Computed values

Q: What does PET-MAD-S 1.6 (machine-learned potential) give for CuLa2N2 (I4/mmm, tetragonal)?
A: The volume of the unit cell is 172.5 Å³ and the number of atoms in the cell is 10.

Q: What does r2SCAN+rVV10 give for Cs2NaGaP2 (Ibam)?
A: The volume of the unit cell is 686.2 Å³ and the number of formula units Z is 4.

Task: estimate the vdW-DF2 result for BaAl2SnO6 (R-3, rhombohedral).
Answer: volume of the unit cell (hexagonal axes, 30 atoms) 457.0 Å³ and volume per atom 15.23 Å³

Task: estimate the r2SCAN result for YPd6Cu (P4/mmm, tetragonal).
Answer: volume of the unit cell 125.8 Å³ and number of formula units Z 1

Q: What does r2SCAN+U give for PtMoO4 (I-4)?
A: The volume of the unit cell (Z = 2) is 190.2 Å³.

Task: estimate the r2SCAN+rVV10 result for W3TeSe5 (Cmc21).
Answer: volume of the unit cell (Z = 4) 779.0 Å³

Task: estimate the PET-MAD-S 1.6 (machine-learned potential) result for Au (gold) (I4/mmm, tetragonal).
Answer: volume of the unit cell (2 atoms) 35.94 Å³ and volume per atom 17.97 Å³

Q: What does LDA give for Tl2SbBi (P4/mmm, tetragonal)?
A: The volume of the unit cell (Z = 1) is 114.6 Å³ and the volume per atom is 28.66 Å³.

Task: estimate the r2SCAN result for Rb2WO4 (dirubidium tungstate) (C2/m, monoclinic).
Answer: volume of the unit cell (28 atoms) 572.0 Å³ and volume per atom 20.43 Å³

Q: What does LAK give for Na2LiAg3C6 (R32)?
A: The volume of the unit cell (hexagonal axes, Z = 3) is 712.0 Å³ and the volume per atom is 19.78 Å³.

Task: estimate the MACE-MPA-0 (machine-learned potential) result for ZrPtPdAu (Pmmm, orthorhombic).
Answer: volume of the unit cell (4 atoms) 68.54 Å³

Task: estimate the PBE result for Sr2TiRuO6 (I4/m).
Answer: volume of the unit cell 244.5 Å³ and number of atoms in the cell 20